We ran r2SCAN on orthorhombic potassium copper plutonium sulfide (KCuPuS3) (Cmcm) and found that its effective mass of electrons is 7.40 m_0. When ScZnAl (P-6m2) is calculated with r2SCAN, the single-crystal elastic constant C11 is 199 GPa, the single-crystal elastic constant C12 is 42.9 GPa, the single-crystal elastic constant C13 is 49.2 GPa, the single-crystal elastic constant C33 is 129 GPa and the single-crystal elastic constant C44 is 76.7 GPa.